| crystal | system | functional | remark | highest stable charge [e] | lowest stable charge [e] |
|---|---|---|---|---|---|
| beta-Ga2O3 | Si_{Ga}–Ca_{Ga} pair | HSE06 | shallow levels aren't counted | 1 | 0 |